[r²SCAN] Nb₂WPd [No. 65]: energy above the ground-state hull = 26 meV/atom, cohesive energy = 6.41 eV/atom, D(EF) = 0.54 per eV per atom, bare Sommerfeld coefficient = 5.12 mJ/(mol K²), ρ = 11.99 g/cm³, formation enthalpy with spin-orbit coupling = -0.168 eV/atom
[r²SCAN] Rh5IrAl6 [Cmmm]: energy above the ground-state hull = 2 meV/atom, cohesive energy = 5.80 eV/atom, D(EF) = 0.27 per eV per atom, bare Sommerfeld coefficient = 7.7 mJ/(mol K²), ρ = 9.08 g/cm³, formation enthalpy with spin-orbit coupling = -1.137 eV/atom
[r²SCAN] RhPt₂Al₂ [No. 65]: energy above the ground-state hull = 43 meV/atom, cohesive energy = 5.76 eV/atom, D(EF) = 0.21 per eV per atom, bare Sommerfeld coefficient = 2.50 mJ/(mol K²), ρ = 12.58 g/cm³, formation enthalpy with spin-orbit coupling = -0.939 eV/atom
[r²SCAN] Nb₂Ni₃Si [No. 166]: energy above the ground-state hull = 4 meV/atom, cohesive energy = 5.76 eV/atom, D(EF) = 0.54 per eV per atom, bare Sommerfeld coefficient = 7.62 mJ/(mol K²), ρ = 8.36 g/cm³